Computed values

Cu₃HgGaS₄ (space group Cm, #8) / r2SCAN / total magnetic moment per formula unit 0.00 μB
YB₃O₆ (space group P2₁/c, #14) / r2SCAN / total magnetic moment per formula unit 0.00 μB
PrNi5B2 (space group Immm) / r2SCAN (remark: 4f moments left out) / total magnetic moment per formula unit 0.00 μB
NiCu₃N (space group Pm3̄m, #221) / r2SCAN / total magnetic moment per formula unit 0.00 μB
K₄Be₃O₅ (space group C2/c, #15) / r2SCAN / total magnetic moment per formula unit 0.00 μB
YZrAsS₅ (space group Pna2₁, #33) / r2SCAN+rVV10 / total magnetic moment per formula unit 0.00 μB
β-Cu₂As₂O₇ / PBE (remark: other calculations of this phase find no net moment) / total magnetic moment per formula unit 1.84 μB
stibnite (Sb₂S₃) (space group Pnma, #62) / r2SCAN+rVV10 / total magnetic moment per formula unit 0.00 μB
LaSbRu₂O₆ (space group R32, #155) / PBEsol (remark: another spin order may be lower) / total magnetic moment per formula unit 1.94 μB
BiMnO₃ (space group P2₁/c, #14) / r2SCAN+U / total magnetic moment per formula unit 4.0 μB
Hf2TiNbGe2 (space group P-4m2) / r2SCAN / total magnetic moment per formula unit 0.00 μB
trirutile Ta₂VO₆ / LAK (remark: not the ground state) / total magnetic moment per formula unit 3.00 μB
Ra3Nb2VO9 (space group P-3m1) / r2SCAN+U / total magnetic moment per formula unit 0.00 μB
MgZr(BO₃)₂ (space group R3̄, #148) / r2SCAN / total magnetic moment per formula unit 0.00 μB
MnTi2O5 (space group Cmcm) / PBE+U / total magnetic moment per formula unit 0.00 μB
Mn₂AlC₂ (space group Cmmm, #65) / PBEsol (remark: another spin order may be lower) / total magnetic moment per formula unit 0.71 μB
quadruple perovskite LaCu₃Fe₄O₁₂ / r2SCAN+U / total magnetic moment per formula unit 0.00 μB
MnSiB (space group I4mm, #107) / r2SCAN / total magnetic moment per formula unit 0.00 μB
K₄Eu₂UGe₄O₁₆ (space group P1̄, #2) / r2SCAN / total magnetic moment per formula unit 12.00 μB
Mo₂FePt₉ (space group P4/mmm, #123) / HSE06 (remark: another spin order may be lower) / total magnetic moment per formula unit 8.48 μB
BiIr₂O₇ (space group C2/c, #15) / r2SCAN+rVV10 (remark: the magnetic order is undecided) / total magnetic moment per formula unit 0.00 μB
Zr2MoRu (space group Fm-3m) / LDA / total magnetic moment per formula unit 0.00 μB
ThHg (space group Pm3̄m, #221) / r2SCAN / total magnetic moment per formula unit 0.00 μB
Ca₃La₃Cu₁₆Al₇ (space group R3m, #160) / r2SCAN / total magnetic moment per formula unit 0.00 μB